{"compound": "trigonal intermetallic Ba₇In₁₃", "space_group": "P3̄m1", "method": "DFT (r2SCAN)", "elastic constant C11 [GPa]": 66.4, "elastic constant C12 [GPa]": 18.6, "elastic constant C13 [GPa]": 20.5, "elastic constant C33 [GPa]": 64.3, "elastic constant C44 [GPa]": 21.4, "elastic constant C14 [GPa]": -3.4}
{"compound": "Li3LuCl6", "space_group": "C2", "method": "DFT (r2SCAN)", "hole polaron level above the VBM [eV]": 3.09, "hole self-trapping energy [eV]": 1.039}
{"compound": "tetragonal titanium vanadium hydride TiVH₄", "space_group": "P4/mmm", "method": "DFT (r2SCAN)", "unscreened Drude plasma energy [eV]": 3.56, "minimum principal-axis bare plasma energy ħω_p,min [eV]": 2.63, "lowest-energy plasmon [eV]": 12.63, "plasmonic figure of merit −ε′/ε″ at 633 nm": 0.10, "solar absorptance α_s (opaque) [%]": 47, "daylight transmittance of a 10 nm film [%]": 29}
{"compound": "tetragonal magnesium zinc sulfide MgZnS₂", "space_group": "I4̄2d", "system": "temperature: 300", "method": "DFT (r2SCAN)", "lattice thermal conductivity along the most conductive direction at room temperature (BTE, r2SCAN) [W/mK]": 15.43, "isotopically pure average lattice thermal conductivity at room temperature (r2SCAN, BTE) [W/mK]": 15.22, "4ph scattering rate Γ_4ph normalised by the total rate for heat-carrying modes at room temperature (BTE with r2SCAN force constants) [%]": 8.7, "Λ_50 at room temperature (phonon BTE, r2SCAN) [nm]": 214.0, "BTE-calculated LTC along the a axis at room temperature using r2SCAN [W/mK]": 14.39, "b-axis κ_l at room temperature obtained by solving the BTE with the r²SCAN functional [W/mK]": 14.39}